crystal; space group; system; functional; result
KGeO6I; P312, trigonal; -; DFT (PBEsol); total (electronic + ionic) dielectric constant 7.5
AgZn2AlS4; I-42m, tetragonal; (110) face, S termination above 2 Zn, from the bulk band edges; hybrid DFT (HSE06); surface ionization potential 6.91 eV
TeSe; P1, triclinic; conduction-band electrons; HSE06 with spin–orbit coupling; maximum S²σ/τ at 300 K for abs(S) ≥ 100 μV/K 3.8 ×10¹⁰ W/(m K² s)
TbRh2Ge2; I4/mmm, tetragonal; -; DFT (r2SCAN); "optical reflectivity R at 450 nm 44 %; optical reflectivity R at 550 nm 50 %; optical reflectivity R at 633 nm 53 %; optical reflectivity R at 650 nm 54 %"